According to r2SCAN+rVV10, C14H16MnN2O6 [P21/c] has an electron band mass of 4.20 m_e.

According to r2SCAN meta-GGA, NaNb2O4(PO4) [P212121] has an electron band mass of 1.80 m_e.

At the r2SCAN meta-GGA level, Ca2RhSnO6 [P21/c] shows an electron band mass of 9.50 m_e.

At the r2SCAN+U level, KTl2Co2F7 [C2] shows an electron band mass of 1.10 m_e.

At the r2SCAN meta-GGA level, CoGeS [P21] shows an electron band mass of 1.90 m_e.

According to r2SCAN meta-GGA, Pr3Si6N11 [P4bm] has an electron band mass of 1.60 m_e.

At the r2SCAN meta-GGA level, Sm3CuSnS7 [P63] shows an electron band mass of 0.93 m_e.

According to r2SCAN+D4, P4S9 [P21/c] has an electron band mass of 1.59 m_e.